Simulation summary

* antiperovskite AuCa₃N: DFT-HSE06 lowest zone-center optical phonon frequency (negative if imaginary) 72.32 cm^-1
* PaScRb₂Se₄ [P2/m]: DFT-HSE06 theoretical VBM–CBM gap 0.0 eV
* InRu₂Sc₈ [Imm2]: DFT-r2SCAN atomic volume 21 Å³/atom
* GaIn4P2As3 [Imm2]: SOGGA (remark: doubtful: the gap is so narrow that the bands may be crossed or inverted) theoretical VBM–CBM gap 0.1 eV
* Ru₆MgSc₅ [Immm]: DFT-r2SCAN Sc 3d electron count per atom (filled states) 1.8, occupied Sc 3d band center relative to the Fermi level -1.82 eV, Ru 4d electron count per atom (filled states) 7.6, occupied Ru 4d band center relative to the Fermi level -1.62 eV
* I4/mmm CaO2(001) on Fm-3m Mg2Si(111): r2SCAN+rVV10 ideal work of separation 5.34 J m-2, smallest cross-interface atomic separation 1.67 angstrom, dipole potential step across the interface -0.53 eV
* LuGdO₃ [R3̄]: DFT-HSE06 theoretical smallest direct gap 5.84 eV, theoretical energy gap including spin-orbit interaction 5.59 eV, ρ 8.71 g/cm3, energy relative to the most stable decomposition products 54 meV/atom
* Pb₅S₂Se₂Te [R3m]: PET-OMat-S (machine-learned potential) lowest zone-center optical phonon frequency (negative if imaginary) 13.45 cm^-1
* Np₃CrK₃S₈ [R3̄m]: r2SCAN+rVV10 minimum Cr–S interatomic distance 2.53 angstrom, minimum Np–S interatomic distance 2.76 angstrom, minimum K–S interatomic distance 3.13 angstrom
* InTaRu₂ [Fm3̄m]: DFT-r2SCAN stiffness coefficient c11 396 GPa, stiffness coefficient c12 165 GPa, stiffness coefficient c44 129 GPa
* AlEr₂ [Pnma], (013) slab: DFT-r2SCAN work function 3.5 eV
* Ga₁₂AuY₄ [Im3̄m]: DFT-r2SCAN average Y Bader charge 1.56 e, average Au Bader charge -1.08 e, average Ga Bader charge -0.43 e
* SrPtO3 [Pnma]: DFT-r2SCAN net magnetic moment μ 0.0 μ_B/atom
* Se-for-Si substitution at the graded interface of SiO₂ with (001)-oriented Si, 1.69×10¹⁴ atoms/cm²: DFT-r2SCAN (remark: another sort of site lies lower; energies inside the oxide are probably several eV too high; a lone dopant may differ; an idealized interface; this method failed its lab check) relative energy E_rel on an interior Si lattice site (main interface site taken as zero) 0.95 eV, relative energy ΔE (Si site, Si atomic layer 6, main interface site = 0) 1.00 eV, energy change on moving the impurity from the main interface site to a substitutional site in the third atomic layer of Si 0.72 eV, energy at the substitutional site in the second Si atomic layer relative to the main interface site 0.18 eV, substitutional impurity energy in the first atomic plane of silicon, referenced to the principal interfacial site 0.00 eV, site preference energy for O substitution in the interface, measured from the main interface site -1.06 eV
* zinc-blende GaP [F-43m], vacancy of Ga next to a vacancy of P: DFT-HSE06 net spin magnetic moment ms at defect charge +2 2 Bohr magnetons, net spin magnetic moment ms at defect charge +1 1 Bohr magnetons, net spin magnetic moment ms at defect charge 0 0 Bohr magnetons, net spin magnetic moment ms at defect charge -2 0 Bohr magnetons, net spin magnetic moment ms at defect charge -3 1 Bohr magnetons
* LiCdSeI [R3m], on the lattice of LiHgSeI: SCAN0 theoretical VBM–CBM gap 3.2 eV